- TaZr4ScSi4 (space group P4/m): MS1 cell volume 182.0 Å³, number of formula units Z 1
- RbCsH2Se2 (space group P1): HSE06 hybrid DFT cell volume (6 atoms) 196.8 Å³